## B20 manganese monogermanide
PBEsol results
unit-cell volume: 102.7 Å³
number of atoms in the cell: 8